First-principles data

Ge2LaSc (Amm2)
functional: MACE-MPA-0 (machine-learned potential)
unit-cell volume: 189.3 Å³
number of atoms in the cell: 8

ordered Si0.5Ge0.5 (I-4)
functional: r2SCAN
conventional cell volume (20 atoms): 426.8 Å³